| Formula | Symmetry | Case | Theory | Result |
|---|---|---|---|---|
| NdN | Fm-3m | (100) surface, ending in NdN over NdN | r²SCAN | surface energy 0.9 J/m² |
| CaMgPd2O6 | Amm2, orthorhombic | - | HSE06 | volume 10 Å³ per atom |
| HfTiMnCo | F-43m, cubic | - | r²SCAN | unscreened plasma energy of free electrons 3.29 eV; lowest plasmon 15.09 eV; sunlight absorbed by an opaque piece 43 %; daylight through a 10 nm film 17 %; mean interband ε2 from 800 to 2500 nm 39 |
| BaHfSb2O8 | P-3m1 | - | PBEsol+D3(BJ) | volume 17 Å³ per atom |